Compound & Space group & Functional & Result \\
\hline
CsPbBiF6 & P21/m & r2SCAN meta-GGA & volume per atom 19 Å³ per atom \\
MgAl2N2F2 & F-43m & DFT (PBE) & electron effective mass m* 0.27 m_0 \\
MgIr3 & Imm2 & r2SCAN meta-GGA & magnetic moment 0.0 μ_B/atom \\
fluorite-type AuGa2 & - & r2SCAN meta-GGA & mean density of states in a window of roughly ±0.2 eV centred on E_F 0.292 states/eV per atom; Fermi velocity averaged over the Fermi surface 11.62 10⁵ m/s \\
Ga3Po2Br5 & P1 & HSE06 hybrid DFT & theoretical band gap 2.2 eV \\
TlMnSe2 & I-4m2 & r2SCAN meta-GGA & max. atomic moment 3.92 Bohr magnetons; spontaneous magnetization 0.44 T; Fermi-level spin polarization magnitude 100 %; energy of the lowest non-ferromagnetic order relative to the ferromagnetic state 18 meV per magnetic atom \\
LiLu2O2N & P-3m1 & r2SCAN meta-GGA & theoretical direct gap E_g^dir 3.09 eV \\
Na3ScBr6 & R-3 & HSE06 hybrid DFT & theoretical band gap 4.7 eV \\